We ran r2SCAN meta-GGA on Li2SO4·H2O (space group P1) and found that its theoretical density is 2.09 g/cc and its atomisation energy per atom is 4.23 eV atom⁻¹. Experiment gives Li2SO4(H2O) (P21) a density of 2.06 g/cm³ (given as specific gravity). We ran r2SCAN meta-GGA on Cs3RhTl4 (space group P4/mmm) and found that its theoretical density is 5.78 g/cc, its formation energy with respect to competing phases is 48 meV/atom, its atomisation energy per atom is 2.12 eV atom⁻¹ and its density of states at the Fermi level is 0.66 per eV per atom. When Sr2ZrReO6 (space group P21/c) is calculated with r2SCAN meta-GGA, the theoretical density is 6.88 g/cc, the formation energy with respect to competing phases is 31 meV/atom and the atomisation energy per atom is 6.34 eV atom⁻¹. We ran r2SCAN meta-GGA on Ti2CN (space group P63/mmc) and found that its theoretical density is 5.06 g/cc, its formation energy with respect to competing phases is 129 meV/atom, its atomisation energy per atom is 6.82 eV atom⁻¹ and its density of states at the Fermi level is 0.33 per eV per atom.